compound & space group & method & bulk modulus B$_{0}$ [GPa] \\
\hline
Pb$_{4}$SSe$_{2}$Te & R3m, rhombohedral & DFT (PBEsol) & 53 \\
NiCo$_{2}$Fe$_{6}$Y$_{3}$ & R$\bar{3}$m, rhombohedral & r2SCAN meta-GGA & 113 \\
KCuC2 & P4/mmm & DFT (PBEsol) & 36 \\
TaS & P-6m2 & r2SCAN meta-GGA & 210 \\
Al$_{2}$AgNi$_{6}$ & Fmmm, orthorhombic & PET-OMat-S (machine-learned potential) & 166 \\
La2AuTe & Cmcm & r2SCAN+rVV10 & 65 \\
Ba$_{2}$TeSe & Pmmn, orthorhombic & r2SCAN+rVV10 & 36 \\
Zr$_{4}$C$_{3}$O & Cmmm, orthorhombic & r2SCAN meta-GGA & 227 \\
Sc2NiAlO6 & R3 & SevenNet-l3i5 (machine-learned potential) & 144 \\
BiIn$_{2}$NaI$_{6}$ & R3, rhombohedral & AM05 & 14 \\
LaIr2O6 & P-31m & r2SCAN meta-GGA & 151 \\
Zn$_{4}$Cu$_{5}$Sr$_{2}$ & Fmmm, orthorhombic & r2SCAN meta-GGA & 69 \\
ZnCu$_{2}$Pt & P4/mmm, tetragonal & r2SCAN meta-GGA & 181 \\
Sn$_{2}$InRh$_{2}$ & P$\bar{3}$m1, trigonal & r2SCAN meta-GGA & 130 \\
Cu$_{7}$LaO$_{12}$ & Im$\bar{3}$, cubic & r2SCAN+U & 198 \\
FeK$_{2}$O$_{4}$ & Pnma, orthorhombic & r2SCAN+U & 32 \\
TaTiCr$_{2}$N$_{4}$ & Cm, monoclinic & PET-OMat-S (machine-learned potential) & 234 \\
Na2MgZrSe4 & P2/m & MACE-MPA-0 (machine-learned potential) & 41 \\
Mn$_{3}$WSc$_{2}$ & C2/m, monoclinic & r2SCAN meta-GGA & 80 \\
IrMnAgO$_{6}$ & P$\bar{3}$1c, trigonal & r2SCAN meta-GGA & 107 \\
InPd$_{9}$Ni$_{2}$Se$_{2}$ & P4/mmm, tetragonal & r2SCAN meta-GGA & 143 \\
Ru$_{5}$Si & P$\bar{6}$2m, hexagonal & r2SCAN meta-GGA & 310 \\
LaTiSbO6 & P312 & r2SCAN meta-GGA & 145 \\
NaCa2AgBr6 & R3 & PET-OMat-S (machine-learned potential) & 24 \\